At the r2SCAN+rVV10 level, Cu5Sn2Te7 in C2 shows an elastic constant (C46) of 0.1 GPa. At the r2SCAN+U level, CaMo3(BO3)4 in C2 shows a magnetisation of 0.43 T. At the GW (G0W0 from r2SCAN) level, ordered GeSe0.25S0.75 in Pm shows a calculated band gap of 1.28 eV. According to r2SCAN+rVV10, Al2 S2 Se2 Sr1 in Cccm (at a temperature of 300 K) has a median free path (heat carriers) of 23 nm, a median speed (heat carriers) of 2.3 km/s and a median lifetime (heat carriers) of 9.8 ps. At the r2SCAN+U level, Ba3 Mo1 Na1 O6 in C2/c shows a Curie temperature of 4.2 K, a mean field temperature of 7.1 K, a Curie Weiss temperature of 7.1 K, a magnon bandwidth of 8.7 meV, a spin wave stiffness of 11 meV Å² and an exchange stiffness of 0.02 pJ/m. At the r2SCAN+rVV10 level, glassy Si14As9Te71S6 (remark: a learned potential made the glass) shows a density of 4.949 g/cm³, a Young's modulus of 18.455 GPa, a mean coordination of 2.477, a mean bond length of 2.621 Å and a formation energy of 0.021 eV/atom. At the r2SCAN with HSE06 band edges level, a missing copper atom (VCu) in ordered CuGaSe1.5S0.5 in C2 (in the growth limit that most favours this defect) shows a formation energy with Fermi level in mid gap of -0.28 eV. At the r2SCAN+rVV10 shifted to the HSE06 gap level, NpHfS4 in C2/m shows a calculated onset above band gap of 0.23 eV, an onset of direct absorption at 10 per μm of 3.09 eV, a direct absorption at 589 nm of 0.00 per μm and an efficiency of an ideal solar cell 0.5 μm thick by direct absorption of 10.2 %.